Simulation summary

Crystal, Theory, Result
tetragonal TiAlN2(001) [rock salt (100)]/rhombohedral Ca2PI(10-14), r2SCAN+rVV10, shortest distance across 2.55 Å; interface dipole -0.81 eV
F-43m CdS(100) on P212121 As2O5(100), r2SCAN+rVV10, shortest distance across 1.67 Å
"cubic MgAl2O4(100)/tetragonal BaCu2O2(001), fit 2", r2SCAN+rVV10, shortest distance across 1.78 Å
cubic TbHg(110)/monoclinic BeP2(110), r2SCAN+rVV10, shortest distance across 2.66 Å; interface dipole -1.39 eV
"trigonal ZrSe2(0001)/cubic Si(100), fit 3", r2SCAN+rVV10, shortest distance across 2.47 Å; interface dipole 0.434 eV
TiSi2(010) (Fddd)/tetragonal ZnSnAs2(110), r2SCAN+rVV10, shortest distance across 2.33 Å; interface dipole -0.04 eV
cubic PrH2(111)/zircon-type ZrSiO4(100), r2SCAN+rVV10, shortest distance across 1.96 Å; interface dipole -0.32 eV
Fd-3m TiW(111) [bcc (111)] on Pnnm InS(010), r2SCAN+rVV10, shortest distance across 2.33 Å; interface dipole -2.23 eV
hexagonal Pt2B(10-10)/tetragonal AlInP2(100) [zincblende (110)], r2SCAN+rVV10, shortest distance across 1.94 Å; interface dipole 0.31 eV
cubic LaRu2(100)/cubic BaTe(100), r2SCAN+rVV10, shortest distance across 2.68 Å; interface dipole 0.95 eV
NaCl-type HoS(100)/tetragonal ZnSnAs2(100), r2SCAN+rVV10, shortest distance across 2.83 Å; interface dipole -1.52 eV
Ima2 Ba2In2O5(100) on P-4m2 InGaSb2(112) [zincblende (110)], r2SCAN+rVV10, shortest distance across 1.82 Å